ecandrewsite (TiZnO₃), Nb at the Ti position (Nb_Ti) by the study of a defect in HSE06 (with r2SCAN's lattice and size correction) -> defect's donor level by HSE06, below the conduction-band bottom 0.83 eV, defect's acceptor level by HSE06, above the valence-band top 4.35 eV, defect's deepest level by HSE06, from the nearer band edge 0.83 eV
La₂PbS₄ [#122], Na at the Pb position (Na_Pb) by the study of a defect in HSE06 (with r2SCAN's lattice and size correction) -> defect's donor level by HSE06, below the conduction-band bottom 2.00 eV, defect's acceptor level by HSE06, above the valence-band top 0.80 eV, defect's deepest level by HSE06, from the nearer band edge 0.80 eV
ScCuS₂ [#156], interstitial H (Hᵢ) by the study of a defect in HSE06 (with r2SCAN's lattice and size correction) -> defect's donor level by HSE06, below the conduction-band bottom 0.78 eV, defect's acceptor level by HSE06, above the valence-band top 1.17 eV, defect's deepest level by HSE06, from the nearer band edge 0.78 eV, formation energy of interstitial H⁺ at the valence-band top, from H2 gas, by HSE06 1.02 eV